1. ZrRhPtIn (space group I-4m2): r²SCAN plasma energy ħω_p 2.08 eV, RMS Fermi velocity 4.13 ×10⁵ m/s, ρ·λ 51.1 ×10⁻¹⁶ Ω m², min. plasma freq. 1.69 eV, ω_p,max 2.69 eV, ρλ along the most favorable axis 33.9 ×10⁻¹⁶ Ω m²
2. CaAuAl6 (space group P4/mmm): r²SCAN plasma energy ħω_p 4.22 eV, RMS Fermi velocity 9.46 ×10⁵ m/s, ρ·λ 27.1 ×10⁻¹⁶ Ω m², min. plasma freq. 3.61 eV, ω_p,max 4.49 eV, ρλ along the most favorable axis 24.7 ×10⁻¹⁶ Ω m²
3. La2Pd3InSi4 (space group P-4m2): r²SCAN plasma energy ħω_p 4.29 eV, RMS Fermi velocity 6.22 ×10⁵ m/s, ρ·λ 17.9 ×10⁻¹⁶ Ω m², min. plasma freq. 2.30 eV, ω_p,max 5.00 eV, ρλ along the most favorable axis 13.5 ×10⁻¹⁶ Ω m²
4. CrNi5Zn4 (space group P4/mmm): r²SCAN plasma energy ħω_p 3.13 eV, RMS Fermi velocity 3.07 ×10⁵ m/s, ρ·λ 19.2 ×10⁻¹⁶ Ω m², min. plasma freq. 3.11 eV, ω_p,max 3.14 eV, ρλ along the most favorable axis 18.1 ×10⁻¹⁶ Ω m²
5. CaBe2Ge2-type TbIr2Si2: r²SCAN plasma energy ħω_p 4.11 eV, RMS Fermi velocity 4.96 ×10⁵ m/s, ρ·λ 15.6 ×10⁻¹⁶ Ω m², min. plasma freq. 2.32 eV, ω_p,max 4.76 eV, ρλ along the most favorable axis 12.0 ×10⁻¹⁶ Ω m²
6. SrRh3Si2 (space group P6/mmm): r²SCAN plasma energy ħω_p 4.86 eV, RMS Fermi velocity 6.97 ×10⁵ m/s, ρ·λ 15.9 ×10⁻¹⁶ Ω m², min. plasma freq. 2.82 eV, ω_p,max 7.41 eV, ρλ along the most favorable axis 7.41 ×10⁻¹⁶ Ω m²
7. InGa2Sn3 (space group Pn-3m): r²SCAN plasma energy ħω_p 7.22 eV, RMS Fermi velocity 10.3 ×10⁵ m/s, ρ·λ 10.5 ×10⁻¹⁶ Ω m²
8. Y11Ni4In9 (space group Cmmm): r²SCAN plasma energy ħω_p 2.51 eV, RMS Fermi velocity 3.32 ×10⁵ m/s, ρ·λ 28.8 ×10⁻¹⁶ Ω m², min. plasma freq. 1.61 eV, ω_p,max 3.61 eV, ρλ along the most favorable axis 14.9 ×10⁻¹⁶ Ω m²
9. Ni6SnSb (space group Pmm2): r²SCAN plasma energy ħω_p 4.65 eV, RMS Fermi velocity 4.07 ×10⁵ m/s, ρ·λ 9.66 ×10⁻¹⁶ Ω m², min. plasma freq. 3.79 eV, ω_p,max 5.29 eV, ρλ along the most favorable axis 7.44 ×10⁻¹⁶ Ω m²
10. BaCaAl (space group I4mm): r²SCAN plasma energy ħω_p 2.17 eV, RMS Fermi velocity 4.56 ×10⁵ m/s, ρ·λ 51.3 ×10⁻¹⁶ Ω m², min. plasma freq. 1.76 eV, ω_p,max 2.34 eV, ρλ along the most favorable axis 43.9 ×10⁻¹⁶ Ω m²
11. CoNiPt (space group Imm2): r²SCAN plasma energy ħω_p 6.05 eV, RMS Fermi velocity 5.06 ×10⁵ m/s, ρ·λ 8.39 ×10⁻¹⁶ Ω m², min. plasma freq. 5.42 eV, ω_p,max 6.95 eV, ρλ along the most favorable axis 5.58 ×10⁻¹⁶ Ω m²
12. Pd3Pt3Cu2 (space group Pmmm): r²SCAN plasma energy ħω_p 6.28 eV, RMS Fermi velocity 4.75 ×10⁵ m/s, ρ·λ 6.74 ×10⁻¹⁶ Ω m², min. plasma freq. 6.00 eV, ω_p,max 6.56 eV, ρλ along the most favorable axis 6.35 ×10⁻¹⁶ Ω m²